Calculated properties

tetragonal Mg5CoNi2O8 [P4/mmm]
functional: r²SCAN
remark: not the ground state
net magnetic moment: 7.00 μB/formula unit

tetragonal Ba2SbVO6 [P4/mmm]
functional: LDA
remark: another spin order may be lower
net moment per formula unit: 1.21 μB

triclinic La7Ni8InO16(O2)8 [P1]
functional: r2SCAN+U
remark: the magnetic order is undecided
net moment: 4.00 μB per formula unit

hexagonal Fe4PtNi [P6/mmm]
functional: r2SCAN+rVV10
remark: another spin order may be lower
net magnetic moment: 12.12 μB per formula unit

LiAlMnO4 [Pnma]
functional: PBE+U
remark: another spin order may be lower
net moment: 3.00 μB/formula unit

cubic LiCu4Al [F-43m]
functional: r²SCAN
magnetic moment: 0.00 μB/formula unit

NiPdInSb [P3m1]
functional: r²SCAN
magnetic moment: 0.00 μB per formula unit

hexagonal Zn2Mo3O8 [P63mc]
functional: r2SCANh
magnetic moment per formula unit: 0.00 μB